Computed values

compound  space group  theory  remark  result
orthorhombic europium ruthenium boride (EuRuB4)  Pbam  r²SCAN  -  cell volume 250.8 Å³; number of formula units Z 4
K2AgFeF6  Fm-3m  PBE  not the ground state  cell volume (Z = 4) 667.0 Å³
orthorhombic tin silicide (SnSi3)  Cmcm  PBEsol  -  cell volume 372.1 Å³; number of formula units Z 4
monoclinic YBiC3N6  Cm  PBEsol  -  cell volume (22 atoms) 288.2 Å³; volume per atom 13.10 Å³